Simulation summary

[DFT (r2SCAN)] kappa-AlF3: n-type DOS effective mass = 0.58 m0, effective conduction band density of states (300 K) = 1.1e+19 per cm³, energy distance from the lowest conduction band to the next = 1.01 eV, mh = 3.6 m0, DOS effective mass m*_DOS (holes) = 9.6 m0, effective density of states for holes at T = 300 K = 7.4e+20 per cm³
[r2SCAN+U] Al2NiGeO6 [R3]: n-type DOS effective mass = 13 m0, effective conduction band density of states (300 K) = 1.1e+21 per cm³, energy separation to the next conduction band of the same spin = 0.02 eV, mh = 6.8 m0, DOS effective mass m*_DOS (holes) = 9.2 m0, effective density of states for holes at T = 300 K = 7e+20 per cm³
[DFT (r2SCAN)] PuScBa2O6 [Fm-3m]: n-type DOS effective mass = 11 m0, effective conduction band density of states (300 K) = 9.1e+20 per cm³, energy separation to the next conduction band of the same spin = 0.58 eV, spin splitting between the conduction band edges = 0.89 eV, mh = 4.9 m0, DOS effective mass m*_DOS (holes) = 5.9 m0
[DFT (r2SCAN)] YNaGe2O6 [C2/c]: n-type DOS effective mass = 0.45 m0, effective conduction band density of states (300 K) = 7.5e+18 per cm³, energy distance from the lowest conduction band to the next = 1.76 eV, mh = 7.4 m0, DOS effective mass m*_DOS (holes) = 7.4 m0, effective density of states for holes at T = 300 K = 5e+20 per cm³
[DFT (r2SCAN)] WSr3O6 [R-3]: n-type DOS effective mass = 3.2 m0, effective conduction band density of states (300 K) = 1.4e+20 per cm³, energy distance from the lowest conduction band to the next = 0.14 eV, mh = 5.8 m0, DOS effective mass m*_DOS (holes) = 14 m0, effective density of states for holes at T = 300 K = 1.4e+21 per cm³
[r2SCAN+rVV10] Ca2CdAsP [Cmc21]: n-type DOS effective mass = 0.60 m0, effective conduction band density of states (300 K) = 1.2e+19 per cm³, energy distance from the lowest conduction band to the next = 0.00 eV, mh = 0.51 m0, DOS effective mass m*_DOS (holes) = 0.65 m0, effective density of states for holes at T = 300 K = 1.3e+19 per cm³
[DFT (r2SCAN)] PuNa2CsF6 [R3]: n-type DOS effective mass = 23 m0, effective conduction band density of states (300 K) = 2.7e+21 per cm³, energy separation to the next conduction band of the same spin = 0.09 eV, spin splitting between the conduction band edges = 1.15 eV, DOS effective mass m*_DOS (holes) = 34 m0, effective density of states for holes at T = 300 K = 4.9e+21 per cm³
[r2SCAN+rVV10] C7H8ClNO3S [Cc]: n-type DOS effective mass = 3.9 m0, effective conduction band density of states (300 K) = 1.9e+20 per cm³, energy distance from the lowest conduction band to the next = 0.03 eV, mh = 7.4 m0, DOS effective mass m*_DOS (holes) = 11 m0, effective density of states for holes at T = 300 K = 9.2e+20 per cm³
[DFT (r2SCAN)] AcCN2Br [P21/m]: n-type DOS effective mass = 2.7 m0, effective conduction band density of states (300 K) = 1.1e+20 per cm³, energy distance from the lowest conduction band to the next = 0.54 eV, mh = 1.9 m0, DOS effective mass m*_DOS (holes) = 2.9 m0, effective density of states for holes at T = 300 K = 1.2e+20 per cm³
[r2SCAN+rVV10] ordered AgInTe0.5S1.5 [C2]: n-type DOS effective mass = 0.12 m0, effective conduction band density of states (300 K) = 1e+18 per cm³, energy distance from the lowest conduction band to the next = 1.96 eV, mh = 0.68 m0, DOS effective mass m*_DOS (holes) = 0.77 m0, effective density of states for holes at T = 300 K = 1.7e+19 per cm³
[r2SCAN+rVV10] AgIn3P2Se2 [P-4m2]: n-type DOS effective mass = 0.068 m0, effective conduction band density of states (300 K) = 4.5e+17 per cm³, energy distance from the lowest conduction band to the next = 1.30 eV, mh = 0.70 m0, DOS effective mass m*_DOS (holes) = 1.7 m0, effective density of states for holes at T = 300 K = 5.4e+19 per cm³
[DFT (r2SCAN)] BeMgSe2 [I-42d]: n-type DOS effective mass = 0.39 m0, effective conduction band density of states (300 K) = 6.1e+18 per cm³, energy distance from the lowest conduction band to the next = 0.52 eV, mh = 0.89 m0, DOS effective mass m*_DOS (holes) = 1.3 m0, effective density of states for holes at T = 300 K = 3.8e+19 per cm³
[r2SCAN+rVV10] SnMnZnCuSe4 [I-4]: n-type DOS effective mass = 2.4 m0, effective conduction band density of states (300 K) = 9.4e+19 per cm³, energy separation to the next conduction band of the same spin = 1.05 eV, mh = 0.58 m0, DOS effective mass m*_DOS (holes) = 1.3 m0, effective density of states for holes at T = 300 K = 3.6e+19 per cm³
[DFT (r2SCAN)] CrLa2N4 [Pnma]: n-type DOS effective mass = 2.6 m0, effective conduction band density of states (300 K) = 1e+20 per cm³, energy distance from the lowest conduction band to the next = 0.00 eV, mh = 1.5 m0, DOS effective mass m*_DOS (holes) = 2.5 m0, effective density of states for holes at T = 300 K = 9.6e+19 per cm³
[r2SCAN+rVV10] WPdRb2S4 [Fddd]: n-type DOS effective mass = 2.0 m0, effective conduction band density of states (300 K) = 7.3e+19 per cm³, energy distance from the lowest conduction band to the next = 0.00 eV, mh = 1.8 m0, DOS effective mass m*_DOS (holes) = 2.7 m0, effective density of states for holes at T = 300 K = 1.1e+20 per cm³
[r2SCAN+U] Mn2SrCs3F9 [P-3m1]: n-type DOS effective mass = 0.46 m0, effective conduction band density of states (300 K) = 7.9e+18 per cm³, energy separation to the next conduction band of the same spin = 0.87 eV, DOS effective mass m*_DOS (holes) = 46 m0, effective density of states for holes at T = 300 K = 7.9e+21 per cm³, VB1–VB2 splitting in the spin channel of the VBM = 0.00 eV